Calculated properties

Formula; Space group; Theory; Result
V12RhSi3; Pmmm; r2SCAN; "EFG tensor eigenvalue Vzz for Rh -2.68 ×10²¹ V/m²; Rh quadrupolar asymmetry parameter ηQ 0.27"
Fr2ZrAg2Po4; C222, No. 21; r²SCAN+rVV10; "EFG tensor eigenvalue Vzz for Fr -8.78 ×10²¹ V/m²; Fr quadrupolar asymmetry parameter ηQ 0.24; EFG tensor eigenvalue Vzz for Zr -0.34 ×10²¹ V/m²; Zr quadrupolar asymmetry parameter ηQ 0.45; abs(CQ) for Zr 1.45 MHz; highest-frequency Zr NQR line 0.418 MHz"
ordered GeTe0.5Se0.5; R-3m, No. 166; r2SCAN; "EFG tensor eigenvalue Vzz for Ge -0.048 ×10²¹ V/m²; Ge quadrupolar asymmetry parameter ηQ 0.00; abs(CQ) for Ge 0.225 MHz; highest-frequency Ge NQR line 0.038 MHz; EFG tensor eigenvalue Vzz for Te 4.37 ×10²¹ V/m²; Te quadrupolar asymmetry parameter ηQ 0.00"
CaIr2GaP; P4/nmm, No. 129; r2SCAN; "EFG tensor eigenvalue Vzz for Ca 1.72 ×10²¹ V/m²; Ca quadrupolar asymmetry parameter ηQ 0.00; abs(CQ) for Ca 1.69 MHz; highest-frequency Ca NQR line 0.363 MHz; EFG tensor eigenvalue Vzz for Ga -3.58 ×10²¹ V/m²; Ga quadrupolar asymmetry parameter ηQ 0.00"
Cu2GaTe2Se; Cc; r²SCAN+rVV10; "EFG tensor eigenvalue Vzz for Ga -2.48 ×10²¹ V/m²; Ga quadrupolar asymmetry parameter ηQ 0.75; abs(CQ) for Ga 10.3 MHz; highest-frequency Ga NQR line 5.59 MHz; EFG tensor eigenvalue Vzz for Se -14.1 ×10²¹ V/m²; Se quadrupolar asymmetry parameter ηQ 0.84"
KAgThCl6; P-31c, No. 163; r²SCAN+rVV10; "EFG tensor eigenvalue Vzz for Th -3.67 ×10²¹ V/m²; Th quadrupolar asymmetry parameter ηQ 0.00; abs(CQ) for Th 276 MHz; highest-frequency Th NQR line 82.8 MHz; EFG tensor eigenvalue Vzz for Cl -3.48 ×10²¹ V/m²; Cl quadrupolar asymmetry parameter ηQ 0.11"
CaRhPdP2; I-4m2, No. 119; r2SCAN; "EFG tensor eigenvalue Vzz for Ca -0.60 ×10²¹ V/m²; Ca quadrupolar asymmetry parameter ηQ 0.00; abs(CQ) for Ca 0.588 MHz; highest-frequency Ca NQR line 0.126 MHz; EFG tensor eigenvalue Vzz for Rh -2.49 ×10²¹ V/m²; Rh quadrupolar asymmetry parameter ηQ 0.00"
Tl4HgI6; P4/mnc, No. 128; r²SCAN+rVV10; "EFG tensor eigenvalue Vzz for Tl 3.98 ×10²¹ V/m²; Tl quadrupolar asymmetry parameter ηQ 0.45"
SrPd6SiAs3; P-6m2, No. 187; r2SCAN; "EFG tensor eigenvalue Vzz for As 1.41 ×10²¹ V/m²; As quadrupolar asymmetry parameter ηQ 0.86; abs(CQ) for As 10.6 MHz; highest-frequency As NQR line 5.94 MHz"
NaGaTa(PO4)3; R3c, No. 161; r2SCAN; "EFG tensor eigenvalue Vzz for Na -0.95 ×10²¹ V/m²; Na quadrupolar asymmetry parameter ηQ 0.00; abs(CQ) for Na 2.38 MHz; highest-frequency Na NQR line 1.19 MHz; EFG tensor eigenvalue Vzz for Ga 0.20 ×10²¹ V/m²; Ga quadrupolar asymmetry parameter ηQ 0.00"
CsRb2AgF4; Cmcm, No. 63; r2SCAN; "EFG tensor eigenvalue Vzz for Cs -2.82 ×10²¹ V/m²; Cs quadrupolar asymmetry parameter ηQ 0.35; abs(CQ) for Cs 0.234 MHz; highest-frequency Cs NQR line 0.050 MHz; EFG tensor eigenvalue Vzz for Rb 1.82 ×10²¹ V/m²; Rb quadrupolar asymmetry parameter ηQ 0.46"
YB3O6; Ibam, No. 72; r2SCAN; "EFG tensor eigenvalue Vzz for Y 9.14 ×10²¹ V/m²; Y quadrupolar asymmetry parameter ηQ 0.51"